DFT results

- CaZr2F10 in C2/c, F vacancy: DD-RSH-CAM donor level (0/+) above E<sub>v</sub> 9.78 eV, donor level (0/+) below E<sub>c</sub> 2.51 eV, acceptor level (-/0) above E<sub>v</sub> 10.88 eV, acceptor level (-/0) below E<sub>c</sub> 1.41 eV
- ordered AgAlSe<sub>0.5</sub>S<sub>1.5</sub> in C2, #5, antisite S on the Al sublattice: r2SCAN with HSE06 band edges triple acceptor level (3-/2-) above E<sub>v</sub> 2.44 eV, triple acceptor level (3-/2-) below E<sub>c</sub> 0.48 eV
- IrRhTi<sub>2</sub>As<sub>2</sub> in Pm, #6, substitutional N on the As site, Wyckoff position 1b at (0.12, 0.5, 0.88): r2SCAN with HSE06 band edges transition level (4-/3-) above E<sub>v</sub> 1.28 eV, transition level (4-/3-) below E<sub>c</sub> 0.44 eV
- Ba4PtTi2O10 in Cmce, O vacancy, site 8f at 0 0.23 0.35: DFT-HSE06 (remark: further charges may be stable) double donor level (+/2+) above E<sub>v</sub> 2.27 eV, double donor level (+/2+) below E<sub>c</sub> 1.44 eV, donor level (0/+) above E<sub>v</sub> 2.33 eV, donor level (0/+) below E<sub>c</sub> 1.37 eV
- ordered AlSb<sub>0.5</sub>As<sub>0.5</sub> in I-42d, #122, substitutional O on the Sb site: DFT-HSE06 (remark: further charges may be stable) transition level (-/+) above E<sub>v</sub> 1.02 eV, transition level (-/+) below E<sub>c</sub> 0.81 eV
- HfZr3O8 in I-42m, Nb on Hf's site: DFT-HSE06 donor level (0/+) above E<sub>v</sub> 3.93 eV, donor level (0/+) below E<sub>c</sub> 1.91 eV, acceptor level (-/0) above E<sub>v</sub> 4.42 eV, acceptor level (-/0) below E<sub>c</sub> 1.42 eV
- ordered Hf<sub>0.5</sub>Zr<sub>0.5</sub>O<sub>2</sub> in Pc, #7, complex formed by substitutional Si on the Hf site and substitutional Mg on the Hf site, modeled as an ordered alloy: PBE0 (remark: some electrons of Mg_Hf–Si_Hf(-4) may be the host's own; Mg_Hf–Si_Hf(-4) may not be converged) transition level (4-/2-) above E<sub>v</sub> 5.67 eV
- hexagonal lanthana in P-3m1, #164, complex formed by the H interstitial and a La vacancy: PBE0 (remark: the host may rearrange around v_La–H_i(+1); the host may rearrange around v_La–H_i(0)) donor level (0/+) above E<sub>v</sub> 1.36 eV